Calculated properties

With rVV10, we obtain for 2H-molybdenum ditelluride in P63/mmc, no. 194 a volume of the unit cell of 160.6 Å³, a number of atoms in the cell of 6 and a volume per atom of 26.77 Å³. With hybrid DFT (HSE06), we obtain for rock-salt zirconium mononitride in Fm-3m, no. 225 a volume of the unit cell of 94.96 Å³ and a number of formula units Z of 4. With DFT (r2SCAN), we obtain for LiYbAs in P-6m2, no. 187 a volume of the unit cell of 60.90 Å³, a number of atoms in the cell of 3 and a volume per atom of 20.30 Å³. With r²SCAN+rVV10, we obtain for ZrSSe in P2/m, no. 10 a volume of the unit cell of 145.9 Å³ and a number of formula units Z of 2. Calculations on BaVBiO6 in P312, no. 149 with r²SCAN+D3(BJ)-ATM yield a volume of the unit cell of 139.6 Å³ and a number of formula units Z of 1. Calculations on LuRu3C in Pm-3m, no. 221 with DFT (r2SCAN) yield a volume of the unit cell (Z = 1) of 69.22 Å³. Calculations on CsScTeSe in P-3m1, no. 164 with r²SCANh yield a volume of the unit cell of 259.5 Å³ and a number of formula units Z of 2. Calculations on Co3LaB in Pm-3m, no. 221 with DFT (LDA) yield a volume of the unit cell of 61.33 Å³ and a number of formula units Z of 1. With DFT-PBEsol, we obtain for CaZnO2 in Cmmm, no. 65 a volume of the unit cell (Z = 4) of 240.0 Å³. Calculations on SrAu2Cd in R-3m, no. 166 with DFT (r2SCAN) yield a volume of the unit cell (hexagonal axes) of 299.5 Å³ and a number of atoms in the cell of 12. Calculations on ReMoS4 in P-3m1, no. 164 with PBE+D3(BJ) yield a volume of the unit cell (Z = 2) of 204.9 Å³. Calculations on AuAg4In in P-1, no. 2 with DFT (r2SCAN) yield a volume of the unit cell of 108.1 Å³, a number of atoms in the cell of 6 and a volume per atom of 18.02 Å³. With DFT-PBEsol, we obtain for Au8Zn2Sn in C2/m a volume of the unit cell of 374.4 Å³ and a number of atoms in the cell of 22. Calculations on Re3SnS6Se2 in Pm, no. 6 with PBE+D3(BJ) yield a volume of the unit cell of 229.4 Å³ and a number of formula units Z of 1. Calculations on Ru5Al in P-6m2, no. 187 with DFT (r2SCAN) yield a volume of the unit cell (Z = 1) of 81.36 Å³. With DFT (r2SCAN), we obtain for Li7Pb5 in P4/mmm a volume of the unit cell of 253.7 Å³, a number of atoms in the cell of 12 and a volume per atom of 21.14 Å³.